Calculated properties

LiCaLaH$_6$ [P3] / r²SCAN / energy of formation -0.60 eV per atom
Mg8RuPd2 [Immm] / r²SCAN / energy of formation -0.29 eV per atom
BeSnPBi [Cc] / LDA (remark: doubtful: it includes the strain energy of another functional's geometry) / energy of formation 0.01 eV per atom
Mg$_2$HfNi$_9$ [R-3m] / r²SCAN / energy of formation -0.22 eV per atom
ZrRuMnAl [F-43m] / LDA / energy of formation -0.39 eV per atom
Fe$_5$Cr(PO$_4$)$_6$ [R3] / r2SCAN+U / energy of formation -2.20 eV per atom
Ta$_{14}$Ni$_{35}$Pd$_6$Cu [Pm] / r²SCAN / energy of formation -0.32 eV per atom
VNi$_2$Pb [P2$_1$/m] / SCAN (remark: doubtful: it includes the strain energy of another functional's geometry) / energy of formation 0.14 eV per atom
CeAg2Br8 [C2/m] / r2SCAN+rVV10 / energy of formation -0.91 eV per atom
In$_2$GaSn [Fm-3m] / r²SCAN / energy of formation 0.14 eV per atom
Zr$_3$IrN [Cmcm] / r²SCAN / energy of formation -1.27 eV per atom
C8H12CdN6O4S2 [P21/c] / r2SCAN+rVV10 / energy of formation -0.32 eV per atom
HfTiSe$_3$ [Pnma], NSP calculation / r2SCAN+rVV10 / energy of formation -1.42 eV per atom
CaSi(PO$_4$)$_2$ [P-3] / r²SCAN / energy of formation -2.75 eV per atom
Ti$_6$Pb$_2$O [P-3m1] / HSE06 (remark: doubtful: it includes the strain energy of another functional's geometry) / energy of formation -0.72 eV per atom
Pb$_3$ZnSTe$_3$ [R3m] / HSE06 / energy of formation -0.37 eV per atom